First-principles data

[rev-vdW-DF2] BaSn2 (space group P-3m1): volume of the unit cell = 106.1 Å³, number of atoms in the cell = 3
[LDA] Al2PAsO8 (space group Cmmm): volume of the unit cell (Z = 2) = 200.9 Å³, volume per atom = 8.373 Å³
[PET-OMat-S (machine-learned potential)] HfTaGe (space group I4/mmm): volume of the unit cell = 220.9 Å³, number of atoms in the cell = 12
[GGA-PBEsol] YScAu2Ge2 (space group P3m1): volume of the unit cell = 115.4 Å³, number of atoms in the cell = 6
[r²SCAN] Zr13Bi3 (space group Amm2): volume of the unit cell (Z = 2) = 755.8 Å³, volume per atom = 23.62 Å³
[r²SCAN] Ir5Al4Si (space group R-3m): volume of the unit cell (hexagonal axes, 30 atoms) = 401.4 Å³, volume per atom = 13.38 Å³
[GGA-PBEsol] Sc6Co3IrSn2 (space group I4mm): volume of the unit cell = 418.0 Å³, number of formula units Z = 2
[r2SCANh] VO (space group Pmmn): volume of the unit cell = 39.28 Å³, number of atoms in the cell = 4
[PET-OMat-S (machine-learned potential)] Li2Cu3Ni3 (space group Fmmm): volume of the unit cell = 359.3 Å³, number of formula units Z = 4, volume per atom = 11.23 Å³
[r²SCAN] Mg2Zn3SeS4 (space group I-4m2): volume of the unit cell (20 atoms) = 428.0 Å³
[GGA-PBEsol] Ag2In2Se3Te (space group C2): volume of the unit cell = 458.1 Å³, number of atoms in the cell = 16, volume per atom = 28.63 Å³
[r²SCAN] Hf2IrPtCu2Al2 (space group P4mm): volume of the unit cell = 125.0 Å³, number of atoms in the cell = 8
[GGA-PBEsol] ScTaO4 (space group I-4m2): volume of the unit cell = 157.4 Å³, number of atoms in the cell = 12
[GGA-PBEsol] Mg2HgZnSeTe3 (space group Pmm2): volume of the unit cell (8 atoms) = 244.9 Å³
[r2SCAN+rVV10] CdGeS (space group Pmn2_1): volume of the unit cell = 290.2 Å³, number of atoms in the cell = 12
[GGA-PBEsol] 3R-AgRhO2: volume of the unit cell (hexagonal axes, Z = 3) = 150.0 Å³, volume per atom = 12.50 Å³
[MACE-MPA-0 (machine-learned potential)] Ti4CoAg3 (space group P4/mmm): volume of the unit cell = 129.8 Å³, number of formula units Z = 1
[r²SCAN] ScMnSi (space group P-62m): volume of the unit cell (9 atoms) = 148.1 Å³
[GGA-PBEsol] Ba2SrWO6 (space group P2_1/c): volume of the unit cell = 310.8 Å³, number of atoms in the cell = 20
[r²SCAN] RaBaPb2 (space group Amm2): volume of the unit cell (Z = 2) = 348.1 Å³
[HISS] BaCo3Pb2 (space group P6/mmm) (remark: doubtful: the cell isn't fully relaxed): volume of the unit cell = 143.2 Å³, number of formula units Z = 1, volume per atom = 23.87 Å³
[GGA-PBEsol] Y4Ti4Ga3Ge (space group I4mm): volume of the unit cell = 498.9 Å³, number of atoms in the cell = 24
[r²SCAN] Cs2LiCu5Se6 (space group P-4m2): volume of the unit cell = 322.7 Å³, number of formula units Z = 1
[r2SCAN+rVV10] In5I6 (space group C2/m): volume of the unit cell = 878.2 Å³, number of atoms in the cell = 22